First-principles data

We ran the RPA on formation and cohesion (on PBEsol's orbitals) on Cu2MgSnS4 (copper magnesium tin sulfide) (space group I-42m, tetragonal) (remark: from white Sn) and found that its compound formation energy from RPA total energies is -0.75 eV/atom.